| Crystal | Space group | System | Method | Remark | Result |
|---|---|---|---|---|---|
| Zn2Co2Mn | R-3m | - | r²SCAN + spin-orbit coupling | - | spin magnetization μ₀M 1.18 T |
| Al2FeU | Cmcm | - | DFT (r2SCAN) | - | heat of formation -0.28 eV atom⁻¹ |
| RbInS2 | I-4m2 | - | LMBJ | - | me* 0.37 m_e |
| ordered LaGe0.25Si0.75 | Pmm2 | (001)-plane biaxial strain: +1.5%, cell clamped out of plane | DFT (r2SCAN) | - | mean nearest-neighbour distance 2.898 angstrom; shortest center-to-vertex distance in the La coordination polyhedron 3.195 angstrom; longest La bond length in the first coordination shell 3.357 angstrom |
| ZnNi2IrO6 | R3 | at 300 K | r²SCAN+U | - | lattice thermal conductivity along the a axis within a single 100 nm grain 4.5 W/m-K; b-axis lattice thermal conductivity of a single 100 nm grain 4.5 W/m-K; phonon thermal conductivity in the c direction inside one 100 nm grain 4.2 W/m-K |
| MgK2Se2 | Ibam | - | hybrid DFT (HSE06) | - | theoretical smallest direct band-gap energy Eg,dir 3.67 eV; theoretical Eg (with SOC) 3.41 eV |
| mertieite (Pd8Sb3) | - | - | DFT (r2SCAN) | metallic, and in good metals electrons carry most of the heat | Pugh ratio (K/G) 4.17; vl 4.20 km/s; S-wave velocity VS 1.79 km/s; mean sound speed 2.02 km/s; TD 235 K; minimum lattice thermal conductivity 0.66 W/m-K |
| NaPSe4 | Ama2 | - | r²SCAN+rVV10 | - | volume per atom 27.0 Å3/atom |
| olivine magnesium orthogermanate | - | oxygen interstitial | r²SCAN with HSE06 band edges | - | free-to-bound emission linewidth at 300 K (hole capture in charge state -2) 0.73 eV |
| ZnSr2AsN | P2_1/m | (100) facet, SrN termination above Sr | DFT (r2SCAN) | - | energy separation of unfilled surface states below the conduction-band bottom 0.23 eV; mean of the two principal surface stresses (tension positive) 1.3 N/m |
| aluminum antimonide | F-43m | electron carriers | r²SCAN + spin-orbit coupling | - | 300 K Seebeck coefficient when doped to 1e+18 carriers per cubic centimeter -524 μV K⁻¹; 300 K Seebeck coefficient when doped to 1e+19 carriers per cubic centimeter -327 μV K⁻¹; 300 K Seebeck coefficient when doped to 1e+20 carriers per cubic centimeter -143 μV K⁻¹; 300 K Seebeck coefficient when doped to 1e+21 carriers per cubic centimeter -55 μV K⁻¹ |
| MgBiNaS3 | P2_1/m | - | DFT (r2SCAN) | - | me* (DOS) 0.50 m_e; effective DOS Nc (T = 300 K) 8.8e+18 cm⁻³; energy separation to the next conduction band 0.17 eV; mh* 1.0 m_e; hole DOS effective mass 2.3 m_e; Nv at 300 K 8.8e+19 cm⁻³ |
| K2(HCO3)F·H2O | P2_1/m | - | DFT (r2SCAN) | - | me* 0.61 m_e |
| ClF8B | Amm2 | (010) facet | r²SCAN+rVV10 | - | surface ionisation energy 9.60 eV |
| RuCuZn2 | R-3m | - | DFT (PBEsol) | - | DOS near EF (about ±0.2 eV) 0.540 states/eV per atom; average Fermi velocity 4.752 10⁵ m/s; relative energy E_rel (reference: P4/mmm structure) 110.1 meV/atom |
| Hf5P2Te4 | R-3m | - | r²SCAN+rVV10 | - | E_exfol 22.8 meV/Å^2; E_exfoliation 26 meV/atom; exfoliation energy from a more stable stacking 23.1 meV/Å^2; monolayer density of states at the Fermi level 0.24 per eV per atom; monolayer work function 5.14 eV |
| LaBa5O6 | C2/m | - | DFT (r2SCAN) | - | bulk modulus 81 GPa |
| WPd4 | R-3m | - | DFT (r2SCAN) | - | density of states at the Fermi level with spin-orbit coupling 1.02 per eV per atom |
| NiCo2Rb2S4 | Fmmm | - | DFT (r2SCAN) | - | net spin moment 0.22 μB/atom |
| Li2Tl2IrO6 | C2/m | 193Ir Mössbauer spectrum | DFT (r2SCAN) | - | Ir isomer shift relative to Ir metal -0.05 mm/s |
| C14H16N4S2Si | P-1 | - | r²SCAN+rVV10 | - | average Bader charge of N -1.46 e; average Bader charge of H 0.03 e; average Bader charge of Si 3.01 e; average Bader charge of C 0.17 e; average Bader charge of S -0.07 e |
| stannite ZnCu2SiTe4 | I-42m | hole transport | HSE06 + spin-orbit coupling | - | maximum S²σ/τ at 600 K for abs(S) ≥ 100 μV/K 16 ×10¹⁰ W/(m K² s); maximum S²σ/τ at 900 K for abs(S) ≥ 100 μV/K 36 ×10¹⁰ W/(m K² s) |
| Mo2WTe4Se2 | P3m1 | - | r²SCAN+rVV10 | - | number of electrons in occupied 5p states per Te atom 4.1; Te 5p-band center vs. VBM (occupied states) -3.08 eV; number of electrons in occupied 4p states per Se atom 4.3; Se 4p-band center vs. VBM (occupied states) -3.86 eV |
| Sn2Mg3Ba | C2/m | electron carriers | HSE06 + spin-orbit coupling | - | 600 K Seebeck coefficient when doped to 1e+18 carriers per cubic centimeter 18 μV K⁻¹; 600 K Seebeck coefficient when doped to 1e+19 carriers per cubic centimeter 18 μV K⁻¹; 600 K Seebeck coefficient when doped to 1e+20 carriers per cubic centimeter 16 μV K⁻¹; 600 K Seebeck coefficient when doped to 1e+21 carriers per cubic centimeter -11 μV K⁻¹ |
| Ru2Ca9O9 | I4/mmm | - | DFT (r2SCAN) | - | volume per atom 13.8 Å3/atom |
| Au2CuLa2 | C2/m | - | DFT (r2SCAN) | - | Re εr at 633 nm wavelength -8.7; imaginary dielectric function ε2(633 nm) 12 |
| Cd2Zn2SSe2Te | Amm2 | - | hybrid DFT (HSE06) | - | volume per atom 26.5 Å3/atom |
| Zr5Rh2In4 | Pbam | neutral Zr vacancy, site 2a at 0 0 0, Zr-rich | DFT (r2SCAN) | - | energy of formation with atoms fixed at their unrelaxed positions 1.69 eV; net magnetic moment change Δμ 0.0 μB |
| α-BaV2P4O14 | - | - | r²SCAN+U | - | me* 47.00 m_e |
| SrCo4B4 | P42/n | - | DFT (r2SCAN) | - | μ_0M_s 0.25 T; spin polarisation at the Fermi level 85 % |
| TmSCl | Pmmn | - | r²SCAN+rVV10 | - | electron effective mass along the a axis 0.46 m_e; electron effective mass me* along the c direction 0.83 m_e; electron effective mass along [010] 1.5 m_e |
| C10H14Cl2N4O7P2 | C2/c | - | r²SCAN+rVV10 | - | closest H–N contact distance 1.02 angstrom; closest H–O contact distance 1.02 angstrom; closest C–H contact distance 1.08 angstrom; closest C–N contact distance 1.32 angstrom; nearest-neighbour spacing d(C–C) 1.37 angstrom; closest P–O contact distance 1.50 angstrom |